Computed values

Within HSE06, a complex of zirconium on the hafnium site and scandium on the hafnium site (ZrHf–ScHf) in monoclinic hafnium dioxide (P21/c, monoclinic) (remark: the host may rearrange around Sc_Hf(+1)) is found to have an E_bind for Fermi level at the host's own trapped hole's level (positive = bound) of 0.01 eV.